[r²SCAN+rVV10] platinum rhodium telluride (Pt3RhTe8) [No. 12]: elastic constant (C11) = 49.6 GPa, elastic constant (C12) = 28.6 GPa, elastic constant (C13) = 28.7 GPa, elastic constant (C22) = 162 GPa, elastic constant (C23) = 52.2 GPa, elastic constant (C33) = 163 GPa